Simulation summary

Calculations on a film of NbRh3(111) on Cu(111), fit 3 with r2SCAN+rVV10 yield a work of separation of 3.87 J/m², a shortest distance across of 2.44 Å and a contact potential of 0.330 eV.
Measurements on GaF3 (R-3c) find a cohesive energy of 4.35 eV per atom (heats of formation) and a density of 4.47 g/cm³ (trigonal, heated in F2 at 630 C). Calculations on GaF3 in R-3c with DFT (r2SCAN) yield an energy above hull of 0.0 meV/atom, a cohesive energy of 4.27 eV/atom and a density of 4.57 g/cm³.
With DFT (r2SCAN), we obtain for half-Heusler LaPdBi a bulk modulus of 76 GPa.
Calculations on Sc2Co2In in Cmmm with DFT (r2SCAN) yield a field gradient Vzz (Sc) of -1.40 ×10²¹ V/m², a field gradient's asymmetry (Sc) of 0.95, a quadrupole coupling size (Sc) of 7.46 MHz, a highest NQR line (Sc) of 1.44 MHz, a field gradient Vzz (Co) of -3.27 ×10²¹ V/m² and a field gradient's asymmetry (Co) of 0.69.
Calculations on Sr2Au2In in C2/c with DFT (r2SCAN) yield a states at Fermi level with spin-orbit coupling of 0.60 per eV per atom.
With hybrid DFT (HSE06), we obtain for Rb3PmEr2S6 in C2/m (remark: 4f levels left out) a calculated least direct gap of 3.57 eV.
With r2SCAN+D3(BJ), we obtain for In5GaP6 in C2 a calculated smallest direct gap of 1.248 eV.
Calculations on the Cu 2p photoelectron line of Sc6Cu2O in P21/c (reference: copper, in space group 225) with DFT (r2SCAN) yield a binding energy from the Fermi level of 933.50 eV, a binding energy shift of 0.80 eV, an initial state part of the shift of 1.04 eV and a screening part of the shift of -0.24 eV.